First-principles data

formula	space group	functional	result
InS	R3m	optB86b-vdW	volume of the unit cell (hexagonal axes, Z = 6) 317.6 Å³; volume per atom 26.47 Å³
HfZrTiCN2	Amm2	PET-OMat-S (machine-learned potential)	volume of the unit cell 275.9 Å³; number of formula units Z 4